Computed values

When KNaCa2Br6 (R3) is calculated with LDA, the harmonic mean of the directional hole effective masses is 0.871 mₑ.

When SrCaO2 (R-3m) is calculated with HSE06, the volume is 16 Å^3/atom.

We ran HSE06 on the (111) surface of NbRh3 (Pm-3m) (4.4 Å film) and found that its electronic density of states near the Fermi level (within about 0.2 eV) is 0.698 states/eV per atom.

We ran PBEsol on KGaTe2 (I4/mcm) and found that its highest zone-center phonon frequency of the computed cell is 222.7 cm^-1.

When NiAgBr6 (C2/m) is calculated with optB88-vdW, the electronic density of states near the Fermi level (within about 0.2 eV) is 0.745 states/eV per atom.

We ran r2SCAN + SOC on Na₂ZnGe₂S₆ (Cc, #9) and found that its VB spin splitting is 0.00 meV and its spin splitting ΔCB is 1 meV.

When Ag₂W₂O₇ (P1̄, #2) is calculated with r2SCAN, the elastic stiffness C44 is 32.1 GPa, the elastic stiffness C55 is 29.9 GPa, the elastic stiffness C66 is 21.8 GPa, the elastic stiffness C14 is 11.1 GPa, the elastic stiffness C15 is 7.3 GPa and the elastic stiffness C16 is 3.0 GPa.

When MoCrP (Pnma, #62) is calculated with r2SCAN, the average Bader charge of Mo is 0.64 e, the average Bader charge of Cr is 0.69 e and the average Bader charge of P is -1.33 e.

When n-type carriers in Cu₂Nb₈O₂₁ (C2/m, #12) is calculated with r2SCAN + SOC (remark: The undoped crystal's own electrons and holes change the coefficient by 10 μV/K or more up to 10¹⁹ per cm³ at 900 K, and the second set's often at heavier doping and lower temperature too. Those values hang on the gap, and on giving electrons and holes the same relaxation time. r2SCAN usually makes a gap too narrow. HSE06 gives these bands a gap of 2.09 eV), the maximum power factor divided by relaxation time at 300 K is 11 ×10¹⁰ W/(m K² s), the maximum power factor divided by relaxation time at 600 K is 13 ×10¹⁰ W/(m K² s) and the maximum power factor divided by relaxation time at 900 K is 13 ×10¹⁰ W/(m K² s).

We ran r2SCAN on Y3Zn9Si2 (Immm) and found that its volume is 17 Å^3/atom.

We ran r2SCAN on Mg₅In₂Ga₅ (C2/m, #12) and found that its lightness (L*) is 93, its CIELAB a* (+ red, − green) is 0.00, its b* value is -1 and its colour coordinate C* (CIELAB) is 1.

When YCuZnGe₂ (I4̄m2, #119) is calculated with r2SCAN, the resistivity–mean free path product along the worst axis is 19.3 ×10⁻¹⁶ Ω m².